L10 PtCo was studied in PET-OMat-S (machine-learned potential), where its unit cell volume equals 26.89 Å³ and its number of formula units Z equals 1. Sr4SeS3 (Cmmm) was studied in HSE06, where its unit cell volume equals 452.9 Å³ and its number of atoms in the cell equals 16. LiNaSO4 (I-4) was studied in PBEsol, where its unit cell volume (Z = 2) equals 190.2 Å³. Within r2SCAN, MnThSbN (P4/nmm) is found to have a unit cell volume of 170.9 Å³ and a number of atoms in the cell of 8.